| compound | symmetry | theory | calculated band gap [eV] |
|---|---|---|---|
| Cu2CsF4 | C2/c, No. 15 | r²SCAN+U | 0.6 |
| GaAlIn2Te6 | P1, No. 1 | HSE06 | 1.4 |
| Ge2Si3 | R3m | HSEsol | 1.0 |
| CuZr2Hf | P4/mmm, No. 123 | MS-PBEl | 0.0 |